DFT results

LDA predicts that PbSe (I4/mmm) has a volume of the conventional unit cell of 112.2 Å³ and a number of formula units Z of 2.
SevenNet-l3i5 (machine-learned potential) predicts that TbTlSe2 (R-3m) has a volume of the conventional unit cell (hexagonal axes) of 358.1 Å³ and a number of atoms in the cell of 12.
r²SCAN gives Co2CuSn (I4/mmm) a volume of the conventional unit cell (Z = 2) of 106.3 Å³.
r²SCAN predicts that Ti4VN4 (I4/m) has a volume of the conventional unit cell of 185.4 Å³, a number of formula units Z of 2 and a volume per atom of 10.30 Å³.